We ran DFT-r2SCAN on Ta2Mn2Ba4O11F in P42/mmc, no. 131 and found that its conventional cell volume is 550.0 Å³ and its number of atoms in the cell is 40.